First-principles data

compound	symmetry	functional	N_v at 300 K [cm⁻³]	splitting between the top valence band and the next same-spin band [eV]	energy separation between the spin-up and spin-down valence-band maxima [eV]
triclinic Eu₃BiO₇	P-1, no. 2	r2SCAN	2.6e+20	0.01	1.14
monoclinic SrFeNpO₅	C2/c, no. 15	r2SCAN+U	6.4e+20	0.00	0.87
PbGaPuO5	C2/c	r2SCAN	2.8e+20	0.03	0.69
Na2PbRhF8	P2/m	r2SCAN	9.8e+19	0.06	0.19
orthorhombic AmIBr	Pnma, no. 62	r2SCAN+rVV10	1.3e+21	0.00	2.45
tetragonal Fr₂KMnF₆	I4/mmm, no. 139	r2SCAN+U	1e+21	1.47	1.89
CsSn2VF8	P-1	r2SCAN+U	5.7e+20	0.01	0.81
cubic Cs₂NaVBr₆	Fm-3m, no. 225	r2SCAN+U+rVV10	3.1e+20	0.04	0.18